## hexagonal Ca2LaNi6Zn9 [P6/mmm, No. 191]
r²SCAN results
first-neighbor distance r(Ni–Zn): 2.46 Å
first-neighbor distance r(La–Ni): 2.77 Å
first-neighbor distance r(Ca–Zn): 3.12 Å

## cubic SrF2(110)/orthorhombic MgTe2O5(110) junction, coincidence cell 2
r²SCAN+rVV10 results
work of separation: 0.777 J m⁻²
shortest interfacial contact distance: 1.90 Å
interface dipole potential step ΔV: -1.22 eV

## triclinic RbSb2Cl7 [P-1, No. 2]
r²SCAN+rVV10 results
V_zz at the Rb nucleus: -1.28 ×10²¹ V/m²
asymmetry parameter η of the Rb EFG tensor: 0.89
unsigned quadrupole coupling constant (QCC) of Rb: 4.14 MHz
highest nuclear quadrupole resonance frequency of rubidium: 2.33 MHz

## rock-salt KBr [Fm-3m, No. 225]
revTPSS results
unit cell dimension a: 6.681 Å
observed: a = 6.59 Å (298 K)

## rhombohedral CaIr3Sn7 [R-3c, No. 167]
r²SCAN results
Ca 3d partial density of states at the Fermi level per eV per Ca atom: 0.14
Ir 5d partial density of states at the Fermi level per eV per Ir atom: 0.19
Sn 5s partial density of states at the Fermi level per eV per Sn atom: 0.038
Sn 5p partial density of states at the Fermi level per eV per Sn atom: 0.19

## Ca4TiN4 [P-1], (110) surface
r²SCAN results
specific surface energy: 1.2 J m⁻²

## interface between Ag(001) and CaTiO3(001)
r²SCAN+rVV10 with HSE06 band edges results
n-type Schottky barrier height: 0.29 eV

## monoclinic YNbO4(010)/4H SiC(11-20) junction
r²SCAN+rVV10 results
work of separation: 2.96 J m⁻²
shortest interfacial contact distance: 1.68 Å
interface dipole potential step ΔV: -0.928 eV

## Ba3Fe2RuO9 [P-3m1]
r²SCAN+U results
Ba 5d partial density of states at the Fermi level per eV per Ba atom: 0.075
Fe 3d partial density of states at the Fermi level per eV per Fe atom: 0.034
Ru 4d partial density of states at the Fermi level per eV per Ru atom: 2.34
O 2p partial density of states at the Fermi level per eV per O atom: 0.42

## tetragonal Mg2FeAlPO3 [P4/nmm, No. 129], gap: HSE06
an index that was given by hand results
remark: with an index that was given by hand
reticle-induced offset in best focus between two pitches: 15.0 nm
thickness for OD 3 at 193 nm: 96 nm
photomask dense-line image contrast: 99.8 %
Re(ñ) of the film at 193 nm: 2.65

## rhombohedral Nb3Mo(PO4)6 [R3, No. 146]
r²SCAN+U results
Curie point T_c: 0.48 K
magnetic transition temperature from mean-field theory (MFT): 0.64 K
T_CW: 0.64 K
magnon bandwidth W: 0.15 meV

## amorphous Zr37La36Hf27 oxynitride with 10% N
r²SCAN+rVV10 results
remark: a learned potential made the glass; this method failed its lab check; its conductivities tend to be low
Allen–Feldman κ at 600 K: 0.889 W m-1 K-1